| formula | symmetry | case | method | remark | result |
|---|---|---|---|---|---|
| SrB2S4 | P21/c | Li substitutional on Sr | r2SCAN with HSE06 band edges | further charges may be stable | ZPL position for electron capture by a center of charge 0 3.30 eV; relaxation energy E_rel (electron capture, initial charge 0) 0.49 eV; average phonon energy for electron capture in charge state 0 48 meV; lower bound on the electron–phonon coupling strength (Huang–Rhys S) for electron capture at defect charge 0 10.3; classical CC-diagram barrier to nonradiative electron trapping by a defect of charge 0 4.02 eV; Eem (radiative e⁻ capture, initial charge 0) 2.81 eV |
| 3R-WS2 | R3m | S on W's site | r2SCAN+rVV10 with HSE06 band edges | - | ZPL position for electron capture by a center of charge 0 0.86 eV; relaxation energy E_rel (electron capture, initial charge 0) 0.03 eV; Eem (radiative e⁻ capture, initial charge 0) 0.83 eV; emission linewidth at 300 K for electron capture by the 0 charge state 0.09 eV |